DFT results

| Crystal | Symmetry | Theory | Density of states at the Fermi level [per eV per atom] |
|---|---|---|---|
| Ti2Ta | No. 191 | r2SCAN meta-GGA | 0.76 |
| La2NiGe | No. 62 | r2SCAN meta-GGA | 0.58 |
| La3Th2UN6 | No. 12 | r2SCAN meta-GGA | 0.34 |
| Pd13Ge2 | No. 2 | r2SCAN meta-GGA | 0.65 |
| YCu4Au8 | No. 139 | r2SCAN meta-GGA | 0.29 |
| LaZn3Si2 | C2/m | r2SCAN meta-GGA | 0.31 |
| MgMn6P4 | P-6m2 | r2SCAN meta-GGA | 0.41 |
| Ta2NbCr | No. 123 | r2SCAN meta-GGA | 1.11 |